Computed values

optB88-vdW gives AuAg2Zn (space group P4/mmm, #123) an average DOS within approximately ±0.2 eV of the Fermi level of 0.278 states/eV per atom and a mean Fermi velocity ⟨vF⟩ of 11.89 10⁵ m/s.
DFT (r2SCAN) predicts that NbWAu8 (space group P4/m) has an average DOS within approximately ±0.2 eV of the Fermi level of 0.937 states/eV per atom.
N12 gives CaScPb6 (space group P4/mmm) (remark: doubtful) an average DOS within approximately ±0.2 eV of the Fermi level of 0.634 states/eV per atom.
DFT (LDA) gives the (010) FeCo5Al6 surface (space group Cmmm, #65) (film thickness 6.0 Å) an average DOS within approximately ±0.2 eV of the Fermi level of 1.097 states/eV per atom, an electron spin polarization in an energy window around EF of -44.56 % and a largest atomic spin magnetic moment of 1.437 μB.
BEEF-vdW predicts that VReFe4 (space group F-43m, #216) has an average DOS within approximately ±0.2 eV of the Fermi level of 1.560 states/eV per atom, an electron spin polarization in an energy window around EF of -0.88 % and a largest atomic spin magnetic moment of 1.536 μB.
BEEF-vdW gives Mg2Rh (space group I4/mcm) an average DOS within approximately ±0.2 eV of the Fermi level of 0.357 states/eV per atom.
DFT (r2SCAN) predicts that Ru3Ir (space group Pmm2) has an average DOS within approximately ±0.2 eV of the Fermi level of 0.800 states/eV per atom, a directionally averaged bare plasma frequency of 8.273 eV, a directionally averaged resistivity–mean free path product of 5.006 10⁻¹⁶ Ω m² and an energy relative to the P63/mmc phase of 7.94 meV/atom.
DFT (LDA) predicts that Ni4AuCuSn2 (space group Amm2) has an average DOS within approximately ±0.2 eV of the Fermi level of 0.562 states/eV per atom.
DFT (r2SCAN) predicts that the (100) surface of BaSr8Ca4 (space group I4/m) (22.1 Å film) has an average DOS within approximately ±0.2 eV of the Fermi level of 1.280 states/eV per atom.
r²SCAN+SOC gives the (101) AuAgIn4 surface (space group P4/mmm, #123) (film thickness 3.8 Å) an average DOS within approximately ±0.2 eV of the Fermi level of 0.402 states/eV per atom.
DFT-PBEsol predicts that YZnGa2Al4 (space group P4/mmm) has an average DOS within approximately ±0.2 eV of the Fermi level of 0.458 states/eV per atom, an elastic modulus C11 of 106.9 GPa, an elastic modulus C12 of 63.74 GPa, an elastic modulus C13 of 65.44 GPa, an elastic modulus C33 of 93.41 GPa and an elastic modulus C44 of -2.63 GPa.
DFT (r2SCAN) predicts that Fe2PtAlC (space group P4/mmm, #123) (in the unit cell of Fe2NiAlC) has an average DOS within approximately ±0.2 eV of the Fermi level of 0.540 states/eV per atom, an electron spin polarization in an energy window around EF of -30.17 % and a largest atomic spin magnetic moment of 1.892 μB.
hybrid DFT (HSE06) predicts that SrZrCu2 (space group P4/mmm, #123) has an average DOS within approximately ±0.2 eV of the Fermi level of 0.778 states/eV per atom and a mean Fermi velocity ⟨vF⟩ of 3.820 10⁵ m/s.
DFT-PBEsol predicts that barium antimonate (BaSb2O6) (space group P4/mmm, #123) ((001) biaxial strain, ε = -1%) has an average DOS within approximately ±0.2 eV of the Fermi level of 0.237 states/eV per atom, a strain-induced change in total energy of 2.813 meV/atom and a mean in-plane stress (negative in compression) of -3.321 GPa.
GAM predicts that ZrAuAl (space group P-6m2, #187) has an average DOS within approximately ±0.2 eV of the Fermi level of 0.632 states/eV per atom, a mean Fermi velocity ⟨vF⟩ of 3.985 10⁵ m/s, a directionally averaged bare plasma frequency of 4.110 eV, an intraband plasma frequency ωp (E ∥ ab) of 3.277 eV, a free-carrier plasma energy in the c direction of 5.403 eV and a directionally averaged resistivity–mean free path product of 14.09 10⁻¹⁶ Ω m².
r²SCAN+SOC predicts that CaPdAuAg (space group I-4m2, #119) has an average DOS within approximately ±0.2 eV of the Fermi level of 0.252 states/eV per atom and a mean Fermi velocity ⟨vF⟩ of 8.891 10⁵ m/s.